| compound | symmetry | functional | remark | result |
|---|---|---|---|---|
| hexagonal lanthanum chloride | - | revPBE+D3 | - | unit cell volume (Z = 2) 212.0 Å³; volume per atom 26.50 Å³ |
| CoFe₄Nb | F4̄3m | DFT (r2SCAN) | doubtful | unit cell volume (24 atoms) 302.2 Å³ |
| Be₂H₆Mg | C222 | hybrid DFT (HSE06) | - | cell volume (18 atoms) 178.9 Å³ |
| Al₄B₈Mn₈O₂₄PoS | P4̄2m | r²SCAN+U | - | volume of the conventional unit cell 546.5 Å³; number of atoms in the cell 46; volume per atom 11.88 Å³ |